First-principles data

Y2RhPd (Pmc2_1, #26) by r²SCAN => bare conduction-electron plasma energy Ep 3.41 eV, smallest eigenvalue of the unscreened plasma frequency tensor 3.14 eV, energy of the lowest-lying plasmon 10.61 eV, localised surface plasmon Q factor (−ε1/ε2) for 633 nm light 0.04, solar absorptance at zero transmittance 44 %, luminous transmittance T_lum for a 10 nm thin film 27 %
BaTi2As2 (I4/mmm) by r²SCAN => real part of the dielectric function at 633 nm 6.9, Im(ε) at 633 nm 6.7
Ca6As3P (Cm, #8) by GGA-PBEsol => hole conductivity effective mass (directional harmonic mean) 0.356 m0
SrPd (R-3m) by GGA-PBEsol => wavenumber of the lowest-lying optical phonon at the Brillouin zone centre (negative if imaginary) 71.77 cm⁻¹
KLiYF5 (P2_1/c, #14) by r²SCAN => ΔHf -3.81 eV per atom
K2TiS3 (C2/c, #15) by HSE06 => calculated band gap Eg 2.12 eV
Cu3Au-type PdCu3 by HSE06 => average DOS within approximately ±0.2 eV of the Fermi level 0.264 states/eV per atom, mean magnitude of the group velocity on the Fermi surface 10.01 10⁵ m/s
MoPt3 (P6_3/mmc, #194) by LDA (VWN) => average DOS within approximately ±0.4 eV of the Fermi level 0.827 states/eV per atom
ScTa6Nb2 (P-3m1, #164), +2% uniaxial strain along [11-20], other dimensions held by r²SCAN => nearest-neighbor distance averaged over all atoms 2.806 Å, shortest Nb–neighbor distance in the first coordination shell 2.734 Å, distance from niobium to the furthest atom in its first coordination sphere 2.951 Å
Cs2RbSbBr6 (P2_1/c, #14) by r2SCAN+rVV10 => dNN(Sb–Br) 2.80 Å, dNN(Rb–Br) 3.27 Å, dNN(Cs–Br) 3.57 Å
LaPd6Si4 (P-6m2, #187) by r²SCAN => C11 236 GPa, C12 133 GPa, C13 130 GPa, C33 228 GPa, C44 56.1 GPa
Ca2Rh4AgSb3 (P-4m2, #115) by r²SCAN => dNN(Rh–Sb) 2.52 Å, dNN(Rh–Ag) 2.66 Å, dNN(Ca–Rh) 3.24 Å
Ba3SnO(111) deposited on Ag3PS4(010) by r2SCAN+rVV10 (remark: this method failed a lab check: work of separation) => interfacial work of separation 1.51 J/m2
AgMgAuHfO4 (Pmma) by r²SCAN => ΔHf -2.20 eV per atom
NaZr2Cl6F2 (Immm, #71) by r2SCAN+rVV10 => ΔHf -2.53 eV per atom
SrPdSb3 (Pbcm, #57) by r2SCAN+rVV10 => N(EF) 0.44 per eV per atom